Simulation summary

FrAlHBr3 [P21/c, #14] by r²SCAN+rVV10, harmonic → band-edge frequency ratio f_upper/f_lower of the first phononic bandgap calculated with r2SCAN (1 if no gap exists) 1.19, phonon zero-point energy computed with the r2SCAN functional 51.5 meV per atom, r2SCAN phonon entropy S_ph(298 K) 252.6 J/(mol K)